First-principles data

## Sc₁₂Fe₆In (Im3̄)
r²SCAN results
electric field gradient Vzz at In: 0.00 ×10²¹ V/m²

## Yb(O₂)F₂ (C2/m)
r²SCAN+rVV10 results
E_above_hull: 175 meV/atom
cohesive energy: 4.64 eV atom⁻¹
density: 6.55 g/cm3
SOC-corrected formation energy: -2.712 eV atom⁻¹

## C₂H₃KN₈O₂ (P1̄)
r²SCAN+rVV10 results
bulk modulus B0: 26 GPa

## K₅AuO₂Se (P4/mmm)
r²SCAN+rVV10 shifted to the HSE06 gap results
long-wavelength refractive index: 1.77
clamped-ion dielectric permittivity ε(∞): 3.13
optical constant n at 589 nm: 1.83
long-wavelength birefringence: 0.110
double refraction for 589 nm light: 0.141
lowest photon energy with direct absorption coefficient α_dir ≥ 1 μm⁻¹: 3.12 eV

## Ca2Zn2Ge (C2/m)
r²SCAN results
average Bader volume per Ca atom: 15.2 Å³
average Bader volume per Zn atom: 25.5 Å³
average Bader volume per Ge atom: 32.8 Å³

## ScPd₂Ge (Fm3̄m)
GGA-PBEsol results
total magnetic moment per atom: 0.00 Bohr magnetons per atom

## Ba₃Ga₃N₅ (C2/c)
r²SCAN+rVV10 results
bulk modulus B0: 89 GPa

## chalcopyrite ZGP (101), outermost layer half a plane of P, subsurface Zn, P and Ge
r²SCAN results
γ_surf: 1.03 J/m²

## magnesium pyrovanadate (C2/m)
r²SCAN results
frequency of the lowest Γ-point optical mode (negative values denote imaginary frequencies): 74.41 cm^-1
average high-frequency dielectric constant: 4.058
orientationally averaged refractive index in the long-wavelength limit: 2.014

## MgPd₅Zn₆ (Immm)
r²SCAN results
density of states at the Fermi energy: 0.35 per eV per atom

## Na2CaP2S6·8H2O (C2/c), F on O's site
DD-RSH-CAM results
transition level ε(+1/−1) measured from the VBM: 3.25 eV
transition level ε(+1/−1) measured down from the CBM: 2.76 eV

## Co(VO)₂(PO₄)₂ (P2₁/c)
r²SCAN+U results
elastic modulus c44: 71.6 GPa
elastic modulus c55: 50.3 GPa
elastic modulus c66: 62.4 GPa
elastic modulus c15: 16.0 GPa
elastic modulus c25: -1.7 GPa
elastic modulus c35: 0.7 GPa

## PrRhSi2 (Cmcm)
r²SCAN results
elastic modulus c44: 56.8 GPa
elastic modulus c55: 38.4 GPa
elastic modulus c66: 58.0 GPa

## Ca₂FeMoO₆ (P2₁/c)
r²SCAN+U results
modulus of hydrostatic compression: 148 GPa

## cinnabar (HgS) (P3221), Li on Hg's site
the study of a defect (r²SCAN+rVV10, along one configuration coordinate) results
FWHM of the defect emission band at room temperature: 0.35 eV
Huang-Rhys factor of the defect: 19.1

## C13H16N4O2 (P-1)
r²SCAN+rVV10 results
shortest H–N bond length: 1.01 Å
shortest H–O bond length: 1.04 Å
shortest C–H bond length: 1.08 Å
shortest C–O bond length: 1.24 Å
shortest C–N bond length: 1.34 Å
C–C nearest-neighbor distance: 1.38 Å

## BiAlO₃ (I4/mcm)
r²SCAN results
E_above_hull: 93 meV/atom
cohesive energy: 5.10 eV atom⁻¹
density: 8.81 g/cm3
SOC-corrected formation energy: -2.122 eV atom⁻¹
experimental value: BiAlO3 (perovskite, R3c): density 8.201 g/cm³ (from unit-cell volume)

## La2HfN2S2 (I4/mmm)
r²SCAN results
E_above_hull: 12 meV/atom
cohesive energy: 6.42 eV atom⁻¹
density: 6.86 g/cm3
SOC-corrected formation energy: -2.180 eV atom⁻¹

## CrCoNiRh (Pmmm)
r²SCAN + SOC results
orbital contribution to the Ni magnetic moment with spins oriented along the c axis: 0.024 μB

## Ca5Bi (Cmmm)
r²SCAN results
average Bader volume per Ca atom: 28.0 Å³
average Bader volume per Bi atom: 64.2 Å³

## HfZr₂Co₃ (101̄0) (P3̄m1), slab thickness = 7.7 Å
GGA-PBEsol results
remark: doubtful
total magnetic moment per atom: 0.00 Bohr magnetons per atom

## Eu₂CuAu₃Si₄ (C222)
GGA-PBEsol results
total magnetic moment per atom: 1.35 Bohr magnetons per atom

## lanthanum(III) molybdate (C2/c)
r²SCAN results
RMS atomic displacement (La, a axis, 298 K): 0.082 Å
√⟨u_b²⟩ of La at 298 K: 0.085 Å
√⟨u_c²⟩ of La at 298 K: 0.085 Å
RMS atomic displacement (Mo, a axis, 298 K): 0.088 Å
√⟨u_b²⟩ of Mo at 298 K: 0.107 Å
√⟨u_c²⟩ of Mo at 298 K: 0.084 Å

## AgCuZnSiTe₄ (I4̄), mobile holes (h⁺)
HSE06 + SOC results
maximum PF/τ at room temperature with a Seebeck coefficient of at least 100 μV/K in magnitude: 4.8 ×10¹⁰ W/(m K² s)
maximum PF/τ at 600 K with a Seebeck coefficient of at least 100 μV/K in magnitude: 18 ×10¹⁰ W/(m K² s)
maximum PF/τ at 900 K with a Seebeck coefficient of at least 100 μV/K in magnitude: 39 ×10¹⁰ W/(m K² s)

## Nb2Co2GaSb (I-42d), at 300 K
r²SCAN results
κL along a: 19 W/(m·K)
LTC along the b-axis: 19 W/(m·K)
lattice part of the thermal conductivity along c: 18 W/(m·K)

## Ag5(PO4)Se (P4/nmm), F on Se's site, in the growth that favours it most
r²SCAN with HSE06 band edges results
energy of formation for net charge +1 with the electron chemical potential at the VBM: 0.77 eV
energy of formation for net charge 0 with the electron chemical potential at the VBM: 1.26 eV
energy of formation for net charge -1 with the electron chemical potential at the VBM: 1.93 eV

## Zr2NbTe6 (C2/m), sheet, 1 layer
r²SCAN+D3(BJ) results
cleavage energy Ecl: 0.37 J/m²

## ZnSb₂ (P2₁/c)
r²SCAN+rVV10 results
3d orbital population per Zn atom (occupied states): 10
zinc 3d band centre (filled states only, valence band top at zero): -7.28 eV
5s orbital population per Sb atom (occupied states): 1.7
antimony 5s band centre (filled states only, valence band top at zero): -9.44 eV
5p orbital population per Sb atom (occupied states): 3.7
antimony 5p band centre (filled states only, valence band top at zero): -2.81 eV

## CoTi₆N₄ (Cmcm)
r²SCAN results
V/N: 10.9 Å3/atom

## MoTeS on HfSe2
HSE06 with r²SCAN's spin-orbit shift results
computed bandgap of HfSe₂: 1.132 eV
computed bandgap of MoTeS: 1.490 eV

## Ca₂BeN₂ (I4/mmm)
r²SCAN results
frequency of the lowest Γ-point optical mode (negative values denote imaginary frequencies): 172.5 cm^-1
average high-frequency dielectric constant: 5.056
orientationally averaged refractive index in the long-wavelength limit: 2.249

## tetragonal pentatantalum trisilicide (111)
r²SCAN results
WF: 4.33 eV